1. cubic perovskite BaIrO₃: r²SCAN0 site-resolved spin magnetic moment of Ir 0.47 μ_B